Simulation summary

terbium tungsten nitride (TbWN₃) (P2₁/m) | r2SCAN meta-GGA (remark: 4f levels left out) | energy above hull 6 meV/atom | density 8.20 g/cm³ | formation energy with spin-orbit coupling -1.184 eV/atom
monoclinic HfO₂ (111) with an orthorhombic CuTe (001) overlayer | r2SCAN+rVV10 with HSE06 band edges (remark: this method failed a lab check: a barrier's change between two metals on one substrate) | electron barrier 2.63 eV | hole barrier 3.03 eV
rubidium lithium thallium fluoride (RbLiTlF₅) (C2/c) | r2SCAN meta-GGA | volume 17.4 Å³ per atom
silver copper indium telluride (Ag₃CuIn₄Te₈) (P-4), substitutional antimony on the tellurium site (Sb_Te) (next to 1 Ag, 1 Cu and 2 In), site fraction 1/16 | GGA-PBEsol | calculated gap between filled and empty levels 0.000 eV
NiRhGa₂ intermetallic (Fm-3m) | r2SCAN meta-GGA | energy of formation -0.48 eV per atom
Rb₂PbSi₂O₇ (C2/c) | r2SCAN meta-GGA | volume 14.4 Å³ per atom
Pb2CdS2Te (Cm) | DD-RSH-CAM+SOC | calculated band gap 0.55 eV
Ba3Ni2Zn (Pnma) | r2SCAN meta-GGA | nearest neighbours (Ni–Zn) 2.44 Å | nearest neighbours (Ba–Ni) 3.05 Å | nearest neighbours (Ba–Zn) 3.30 Å
Nb₃V₂Cr intermetallic (Cmmm) | r2SCAN-L (remark: doubtful: the cell and its end members may not have kept one structure) | energy of mixing from V5Cr and Nb5Cr in the Cmmm structure 29.17 meV/atom
ordered Zn₀.₇₅Cd₀.₂₅Te (Amm2) | r2SCAN meta-GGA | volume 31.8 Å³ per atom
BaZr(PO₄)₂ (P-3) | r2SCAN meta-GGA | elastic constant (C11) 79.2 GPa | elastic constant (C12) -9.0 GPa | elastic constant (C13) 30.4 GPa | elastic constant (C33) 79.9 GPa | elastic constant (C44) 38.3 GPa | elastic constant (C14) 7.5 GPa
Y₄AuTe₂S (P2/m) | r2SCAN+rVV10 | bulk modulus 70 GPa